DFT results

Ge25S5Se70 glass
functional: r2SCAN+rVV10
remark: a learned potential made the glass
ion-clamped dielectric constant: 5.87
static dielectric constant: 7.57

amorphous Ge34Se66
functional: r2SCAN+rVV10
remark: a learned potential made the glass
ion-clamped dielectric constant: 6.42
static dielectric constant: 8.98

Zr0.74Hf0.2Si0.06O2 glass
functional: r2SCAN+rVV10
remark: a learned potential made the glass
ion-clamped dielectric constant: 4.51
static dielectric constant: 21.4

amorphous Al60Zn27P13 oxide
functional: r2SCAN+rVV10
remark: a learned potential made the glass
ion-clamped dielectric constant: 2.82
static dielectric constant: 7.77